- tetragonal MgNaAs in P4/nmm: r2SCAN+rVV10 calculated EP at the smallest direct gap 7.41 eV, calculated optical absorption edge minus bandgap 0.05 eV